First-principles data

1. Bi2 Ca1 Hf1 O6 (R3), N at the O position (N_O), 9b (0.01, 0.42, 0.78): DD-RSH-CAM (+3/+2) thermodynamic transition level above the valence band edge 1.33 eV, (+3/+2) thermodynamic transition level below the conduction band edge 3.63 eV
2. Ba2InGaO5 (Imma), interstitial H: r2SCAN with HSE06 band edges (+1/−1) thermodynamic transition level above the valence band edge 2.32 eV
3. Cu1 La1 S2 (P2₁/c), native La interstitial (Laᵢ): HSE06 (+3/+2) thermodynamic transition level above the valence band edge 1.39 eV, (+3/+2) thermodynamic transition level below the conduction band edge 0.80 eV
4. Zr2Pt2GaBi (I-42d), Sn on Bi's site: r2SCAN with HSE06 band edges (0/−1) thermodynamic transition level above the valence band edge 0.04 eV, (0/−1) thermodynamic transition level below the conduction band edge 1.21 eV
5. luzonite-type In₀.₂₅Ga₀.₇₅N, native Ga interstitial (Gaᵢ): HSE06 (remark: further charges may be stable) (+3/+2) thermodynamic transition level above the valence band edge 1.99 eV, (+3/+2) thermodynamic transition level below the conduction band edge 0.15 eV, (+2/+1) thermodynamic transition level above the valence band edge 2.08 eV, (+2/+1) thermodynamic transition level below the conduction band edge 0.07 eV, (+1/0) thermodynamic transition level above the valence band edge 2.13 eV, (+1/0) thermodynamic transition level below the conduction band edge 0.02 eV
6. C₄H₆N₈S₂ (P2₁/c), O at the N position (O_N), 4e site (0.07, 0.72, 0.49): r2SCAN+rVV10 with HSE06 band edges (+1/0) thermodynamic transition level above the valence band edge 0.81 eV, (+1/0) thermodynamic transition level below the conduction band edge 3.75 eV, (0/−1) thermodynamic transition level above the valence band edge 2.94 eV, (0/−1) thermodynamic transition level below the conduction band edge 1.62 eV
7. Cu2 Ge1 Mg1 Te4 (I4̄2m), Zn at the Cu position (Zn_Cu): HSE06 (+1/0) thermodynamic transition level above the valence band edge 0.85 eV, (+1/0) thermodynamic transition level below the conduction band edge 0.03 eV
8. O1 Te1 Zr1 (P4/nmm), N at the Te position (N_Te): r2SCAN+rVV10 with HSE06 band edges (+1/−1) thermodynamic transition level above the valence band edge 0.49 eV, (+1/−1) thermodynamic transition level below the conduction band edge 0.80 eV
9. B3 MgSe, H in an interstitial position (Hᵢ): HSE06 (+1/−1) thermodynamic transition level above the valence band edge 2.09 eV, (+1/−1) thermodynamic transition level below the conduction band edge 1.57 eV
10. α-quartz SiO2 (P3221), As on Si's site next to Ga on Si's site: PBE0 (+1/0) thermodynamic transition level above the valence band edge 0.88 eV, (0/−2) thermodynamic transition level above the valence band edge 5.89 eV
11. Pt2 Rb1 S3 (R3̄m), F at the S position (F_S): r2SCAN with HSE06 band edges (+1/0) thermodynamic transition level above the valence band edge 1.05 eV, (+1/0) thermodynamic transition level below the conduction band edge 1.12 eV, (0/−1) thermodynamic transition level above the valence band edge 1.67 eV, (0/−1) thermodynamic transition level below the conduction band edge 0.50 eV
12. Bi2MgO4 (C2/m), Mg on Bi's site: r2SCAN with HSE06 band edges (0/−1) thermodynamic transition level above the valence band edge 0.75 eV, (0/−1) thermodynamic transition level below the conduction band edge 2.48 eV